crystal & space group & method & upper-to-lower edge frequency ratio of the lowest phonon band gap (machine-learning potential, 1 if no gap) & zero-point energy from a machine-learned potential [meV per atom] & vibrational entropy at 298 K by a learned potential [J/(mol K)] \\
\hline
LaCuSiTe4 & P4/nbm & PET-MAD, harmonic, on a structure that the potential relaxed and DFT didn't & 1.19 & 24.6 & 293.3 \\